Calculated properties

compound & symmetry & theory & result \\
\hline
Ti2O2Te & I4/mmm, #139 & r²SCAN+U & cell volume (10 atoms) 148.9 Å³; volume per atom 14.89 Å³ \\
cubic perovskite GeTiO3 & - & SevenNet-l3i5 (machine-learned potential) & conventional cell volume (5 atoms) 58.44 Å³; volume per atom 11.69 Å³ \\
As2SSeI2 & Pmn21, #31 & PBE+D3(BJ) & unit cell volume (12 atoms) 326.0 Å³ \\
AlZnZr2 & P4/mmm, #123 & HSE06 & unit-cell volume (Z = 1) 75.11 Å³ \\
ScSF & Pmmn, #59 & r²SCAN+D3(BJ) & unit cell volume 110.8 Å³; number of atoms in the cell 6; volume per atom 18.47 Å³ \\
ZnPb3STe3 & R3m, #160 & r2SCAN & conventional cell volume (hexagonal axes) 879.2 Å³; number of formula units Z 3 \\
vanadium(III) oxybromide & Pmmn, #59 & r²SCAN+U & unit cell volume 112.8 Å³; number of formula units Z 2 \\
wurtzite ZnTe & P63mc & PBEsol & cell volume 111.7 Å³; number of formula units Z 2 \\
Al5Ni2Ti4 & P2/m, #10 & HSEsol & unit-cell volume (Z = 1) 164.6 Å³ \\
α-titanium & P63/mmc, #194 & LDA & cell volume V (2 atoms) 32.42 Å³; volume per atom 16.21 Å³ \\
RhBiSe & P213, #198 & r2SCAN & unit-cell volume 255.0 Å³; number of atoms in the cell 12 \\
Al3WTi4 & P4/mmm, #123 & r2SCAN & volume of the conventional unit cell 127.6 Å³; number of atoms in the cell 8 \\
Bi2Eu2KRb & P4mm, #99 & r²SCAN+rVV10 & unit-cell volume 262.7 Å³; number of formula units Z 1; volume per atom 43.79 Å³ \\
LuTlGeS3 & P21/m, #11 & r²SCAN+rVV10 & unit-cell volume (12 atoms) 304.3 Å³; volume per atom 25.36 Å³ \\
In4As2Se3 & P3m1, #156 & r²SCAN+rVV10 & cell volume 247.9 Å³; number of atoms in the cell 9 \\
PtFeSe2 & P-3m1, #164 & PBE & unit cell volume (Z = 1) 72.09 Å³ \\
GeSiO4 & P21/c, #14 & PBE & unit cell volume 105.9 Å³; number of formula units Z 2 \\
strontium metaniobate & P-31m, #162 & rSCAN & unit cell volume 128.7 Å³; number of formula units Z 1 \\
zircon-type scandium vanadate & - & r2SCAN & volume of the conventional unit cell (Z = 4) 281.2 Å³ \\
HgCuSeI & Pbam, #55 & r²SCAN+rVV10 & cell volume (Z = 4) 441.1 Å³ \\
YSeCl & F-43m & vdW-DF-C09 & cell volume 297.1 Å³; number of formula units Z 4; volume per atom 24.75 Å³ \\
HfTiVInC & Pmmm & HSE06 & volume of the conventional unit cell (Z = 1) 77.47 Å³ \\
monoclinic sodium hexachlorozirconate & - & r2SCAN & unit cell volume 461.7 Å³; number of formula units Z 2; volume per atom 25.65 Å³ \\
InScGa2O6 & R3, #146 & PBEsol & volume of the unit cell (hexagonal axes) 326.5 Å³; number of atoms in the cell 30 \\